Computed values

Na2CuMnO4 [P2/m]
functional: r2SCAN+U
separation of the two highest valence bands in the VBM spin channel: 0.23 eV

Pm2NpN4 [Pbam]
functional: r2SCAN
separation of the two highest valence bands in the VBM spin channel: 0.00 eV

MnGa2I2Br6 [C2/m]
functional: r2SCAN+U+rVV10
separation of the two highest valence bands in the VBM spin channel: 0.00 eV

Rb2Sr2NpS6 [C2/m]
functional: r2SCAN+rVV10
separation of the two highest valence bands in the VBM spin channel: 0.07 eV

Tl5UTe5 [P-1]
functional: r2SCAN+rVV10
separation of the two highest valence bands in the VBM spin channel: 0.19 eV

Sr10Mg2Fe3Mo5O30 [P-1]
functional: r2SCAN+U
separation of the two highest valence bands in the VBM spin channel: 0.32 eV

Mn3Pa2O8 [C2/m]
functional: r2SCAN+U
separation of the two highest valence bands in the VBM spin channel: 0.01 eV

Mn(NH3)2I2 [C2/m]
functional: r2SCAN+U+rVV10
separation of the two highest valence bands in the VBM spin channel: 0.28 eV